Simulation summary

Compound  Space group  Theory  Result
Hf3MnN4  I4/mmm, no. 139  r2SCAN  PDOS(EF) of manganese 3d orbitals per eV per atom of Mn 0.15; PDOS(EF) of hafnium 5d orbitals per eV per atom of Hf 0.38; PDOS(EF) of nitrogen 2p orbitals per eV per atom of N 0.080
Pt2Fe3  P4/mmm, no. 123  r2SCAN  PDOS(EF) of iron 3d orbitals per eV per atom of Fe 0.74; PDOS(EF) of platinum 5d orbitals per eV per atom of Pt 0.22
Nb5PbSe8  C2/m, no. 12  r2SCAN  PDOS(EF) of lead 6s orbitals per eV per atom of Pb 0.013; PDOS(EF) of lead 6p orbitals per eV per atom of Pb 0.29; PDOS(EF) of niobium 4d orbitals per eV per atom of Nb 0.68; PDOS(EF) of selenium 4p orbitals per eV per atom of Se 0.092
Bi3Ca  P-1, no. 2  r²SCAN+rVV10  PDOS(EF) of calcium 3d orbitals per eV per atom of Ca 0.14; PDOS(EF) of bismuth 6s orbitals per eV per atom of Bi 0.021; PDOS(EF) of bismuth 6p orbitals per eV per atom of Bi 0.30
AlCuCa  Pbcm, no. 57  r2SCAN  PDOS(EF) of calcium 3d orbitals per eV per atom of Ca 0.49; PDOS(EF) of copper 3d orbitals per eV per atom of Cu 0.074; PDOS(EF) of aluminum 3p orbitals per eV per atom of Al 0.44
Sn2PdIrLa  P4/nmm, no. 129  r2SCAN  PDOS(EF) of lanthanum 5d orbitals per eV per atom of La 0.77; PDOS(EF) of lanthanum 4f orbitals per eV per atom of La 0.088; PDOS(EF) of iridium 5d orbitals per eV per atom of Ir 0.49; PDOS(EF) of palladium 4d orbitals per eV per atom of Pd 0.28; PDOS(EF) of tin 5s orbitals per eV per atom of Sn 0.045; PDOS(EF) of tin 5p orbitals per eV per atom of Sn 0.45
Ti4Ga5Al  P4/m  r2SCAN  PDOS(EF) of titanium 3d orbitals per eV per atom of Ti 1.05; PDOS(EF) of gallium 4s orbitals per eV per atom of Ga 0.021; PDOS(EF) of gallium 4p orbitals per eV per atom of Ga 0.14; PDOS(EF) of aluminum 3p orbitals per eV per atom of Al 0.19
FeSrB  P4/nmm, no. 129  r²SCAN+rVV10  PDOS(EF) of strontium 4d orbitals per eV per atom of Sr 0.49; PDOS(EF) of iron 3d orbitals per eV per atom of Fe 0.78; PDOS(EF) of boron 2p orbitals per eV per atom of B 0.081
Ni2Y5Se2  Cmce, no. 64  r2SCAN  PDOS(EF) of yttrium 4d orbitals per eV per atom of Y 0.90; PDOS(EF) of nickel 3d orbitals per eV per atom of Ni 0.26; PDOS(EF) of selenium 4p orbitals per eV per atom of Se 0.071
SnAlAu4Mg2  R-3m, no. 166  r2SCAN  PDOS(EF) of gold 5d orbitals per eV per atom of Au 0.063; PDOS(EF) of aluminum 3p orbitals per eV per atom of Al 0.34; PDOS(EF) of tin 5s orbitals per eV per atom of Sn 0.072; PDOS(EF) of tin 5p orbitals per eV per atom of Sn 0.43
GaZn5Y6  Cmmm, no. 65  r2SCAN  PDOS(EF) of yttrium 4d orbitals per eV per atom of Y 1.35; PDOS(EF) of zinc 3d orbitals per eV per atom of Zn 0.023; PDOS(EF) of gallium 4s orbitals per eV per atom of Ga 0.026; PDOS(EF) of gallium 4p orbitals per eV per atom of Ga 0.34
ordered RuTe1.5Se0.5  Pm, no. 6  r²SCAN+rVV10  PDOS(EF) of ruthenium 4d orbitals per eV per atom of Ru 0.40; PDOS(EF) of tellurium 5s orbitals per eV per atom of Te 0.007; PDOS(EF) of tellurium 5p orbitals per eV per atom of Te 0.14; PDOS(EF) of selenium 4p orbitals per eV per atom of Se 0.20
Zn9Ni6YCa2  P6/mmm, no. 191  r2SCAN  PDOS(EF) of calcium 3d orbitals per eV per atom of Ca 0.43; PDOS(EF) of yttrium 4d orbitals per eV per atom of Y 0.58; PDOS(EF) of nickel 3d orbitals per eV per atom of Ni 0.59; PDOS(EF) of zinc 3d orbitals per eV per atom of Zn 0.013
AgPd3Mg4  R-3m, no. 166  r2SCAN  PDOS(EF) of palladium 4d orbitals per eV per atom of Pd 0.16; PDOS(EF) of silver 4d orbitals per eV per atom of Ag 0.039
GaRhNiNb  I-4m2, no. 119  r2SCAN  PDOS(EF) of niobium 4d orbitals per eV per atom of Nb 0.16; PDOS(EF) of nickel 3d orbitals per eV per atom of Ni 0.18; PDOS(EF) of rhodium 4d orbitals per eV per atom of Rh 0.14; PDOS(EF) of gallium 4s orbitals per eV per atom of Ga 0.002; PDOS(EF) of gallium 4p orbitals per eV per atom of Ga 0.11
RuLa3Sr  Pm-3m, no. 221  r2SCAN  PDOS(EF) of strontium 4d orbitals per eV per atom of Sr 0.48; PDOS(EF) of lanthanum 5d orbitals per eV per atom of La 0.88; PDOS(EF) of lanthanum 4f orbitals per eV per atom of La 0.076; PDOS(EF) of ruthenium 4d orbitals per eV per atom of Ru 0.14
Zn11CrZr  C2/m, no. 12  r2SCAN  PDOS(EF) of zirconium 4d orbitals per eV per atom of Zr 0.94; PDOS(EF) of chromium 3d orbitals per eV per atom of Cr 0.48; PDOS(EF) of zinc 3d orbitals per eV per atom of Zn 0.007
Rb4NaCe3O8  R-3m  r²SCAN+U  PDOS(EF) of cerium 5d orbitals per eV per atom of Ce 0.008; PDOS(EF) of cerium 4f orbitals per eV per atom of Ce 3.84; PDOS(EF) of oxygen 2p orbitals per eV per atom of O 0.007
Ga6Au12Ba  R-3m, no. 166  r2SCAN  PDOS(EF) of barium 5d orbitals per eV per atom of Ba 0.46; PDOS(EF) of gold 5d orbitals per eV per atom of Au 0.10; PDOS(EF) of gallium 4s orbitals per eV per atom of Ga 0.084; PDOS(EF) of gallium 4p orbitals per eV per atom of Ga 0.37
Bi7Zr10  P-31m, no. 162  r2SCAN  PDOS(EF) of zirconium 4d orbitals per eV per atom of Zr 0.89; PDOS(EF) of bismuth 6s orbitals per eV per atom of Bi 0.016; PDOS(EF) of bismuth 6p orbitals per eV per atom of Bi 0.11
AgRuZrSc  P4mm, no. 99  r2SCAN  PDOS(EF) of scandium 3d orbitals per eV per atom of Sc 0.75; PDOS(EF) of zirconium 4d orbitals per eV per atom of Zr 1.26; PDOS(EF) of ruthenium 4d orbitals per eV per atom of Ru 0.52; PDOS(EF) of silver 4d orbitals per eV per atom of Ag 0.093
YMgAg4  C2/m  r2SCAN  PDOS(EF) of yttrium 4d orbitals per eV per atom of Y 1.02; PDOS(EF) of silver 4d orbitals per eV per atom of Ag 0.035
FeCrSi  Cmmm, no. 65  r2SCAN  PDOS(EF) of chromium 3d orbitals per eV per atom of Cr 0.53; PDOS(EF) of iron 3d orbitals per eV per atom of Fe 0.72; PDOS(EF) of silicon 3p orbitals per eV per atom of Si 0.076
L21 InCu2Nd  -  r2SCAN  PDOS(EF) of neodymium 5d orbitals per eV per atom of Nd 0.58; PDOS(EF) of copper 3d orbitals per eV per atom of Cu 0.086; PDOS(EF) of indium 5s orbitals per eV per atom of In 0.011; PDOS(EF) of indium 5p orbitals per eV per atom of In 0.38